SrY2TiN4 (space group Cmcm)
functional: r2SCAN
c-axis hole mass mh,c: 0.56 m_0
b-axis hole mass mh,b: 0.77 m_0
a-axis hole mass mh,a: 1.6 m_0

orthorhombic Cd(NO₃)₂·4H₂O (space group No. 43)
functional: r2SCAN+rVV10
b-axis hole mass mh,b: 18 m_0
a-axis hole mass mh,a: 20 m_0